Crystal & Space group & Functional & Result \\
\hline
Mg2Mn2S3Se & Cm, no. 8 & r2SCAN & conventional cell volume 366.7 Å³; number of formula units Z 2; volume per atom 22.92 Å³ \\
cristobalite-type germanium dioxide & P41212, no. 92 & MACE-MPA-0 (machine-learned potential) & cell volume 193.2 Å³; number of formula units Z 4 \\
Cs12Ag5BiCuTa5Te24 & F222, no. 22 & r2SCAN+rVV10 & unit cell volume (Z = 4) 7672 Å³ \\
pyrite-type palladium diarsenide & - & r2SCAN & unit cell volume (12 atoms) 219.1 Å³ \\